Within r²SCAN, Ti2Ge in No. 189 is found to have a color coordinate L* of 73, an a* value of 10, a b* (CIELAB color) of 1 and a chroma (C*ab) of 10.
Sc3InN2 in No. 194 was studied in r²SCAN, where its per-atom electron population of the occupied N(2p) states equals 4.2 and its occupied N 2p band center relative to the Fermi level equals -4.05 eV.
Within HSE06 + spin-orbit coupling, electrons in Sr4SbPO in I4mm is found to have a Seebeck coefficient S at T = 900 K and doping concentration 1e+18 cm⁻³ of -506 μV/K, a Seebeck coefficient S at T = 900 K and doping concentration 1e+19 cm⁻³ of -311 μV/K and a Seebeck coefficient S at T = 900 K and doping concentration 1e+20 cm⁻³ of -140 μV/K.
TiSnO4 in No. 109 was studied in r²SCAN, where its modulus of rigidity equals 103 GPa, its tensile modulus equals 268 GPa, its Poisson coefficient equals 0.30, its mass density equals 5.66 g/cm^3, its B equals 215 GPa and its universal elastic anisotropy (AU) equals 1.7.
Within r²SCAN+rVV10, PdGa2I8 in No. 12 is found to have an electron density-of-states effective mass of 6.7 mₑ, a conduction-band effective DOS at 300 K of 4.4e+20 cm⁻³, an E_CB2 − E_CB1 of 1.18 eV, a hole effective mass of 1.4 mₑ, a mdh* of 2.7 mₑ and a hole effective density of states (Nv) at 300 K of 1.1e+20 cm⁻³.
Zn2ScSbO6 in No. 146 (absolute temperature 300 K) was studied in r²SCAN, where its a-axis phonon thermal conductivity κph equals 4.7 W/(m·K), its phonon thermal conductivity along b equals 4.7 W/(m·K) and its lattice thermal conductivity along [001] equals 4.5 W/(m·K).
Zr2S3Te in No. 156 was studied in LDA, where its lowest zone-center optical phonon frequency (negative if imaginary) equals 21.63 cm-1.
Within r²SCAN+U, V5W3O20 in No. 2 is found to have a modulus of rigidity of 51.5 GPa, a tensile modulus of 135 GPa, a Poisson coefficient of 0.31, a mass density of 5.27 g/cm^3, a B of 109 GPa and a universal elastic anisotropy (AU) of 0.84. When V5W3O20 (monoclinic, R-Nb2O5 type, C2/m) is measured, the density is 5.18 g/cm³ (directly measured density).